Simulation summary

| crystal | space group | theory | remark | result |
|---|---|---|---|---|
| EuYbSi4N7 | P63mc | r²SCAN | - | theoretical density 5.88 g/cc |
| Ca₂HFCl₂ | P4̄m2, no. 115 | r²SCAN | - | theoretical density 2.797 g/cc; ⟨d_NN⟩ 2.530 Å; cell length a 3.847 Å; cell parameter along the c axis 6.864 Å; average Ca-site bond length (4 nearest neighbors) 2.331 Å |
| Zn3BeSi2O8 | C2 | r²SCAN | - | theoretical density 4.42 g/cc; E_compound − E_competing phases 71 meV atom⁻¹; cohesive energy E_c 5.26 eV/atom |
| amorphous Ti61Hf31Pb8 oxide | - | r2SCAN+rVV10 | a learned potential made the glass | mass per unit volume 6.23 g/cc |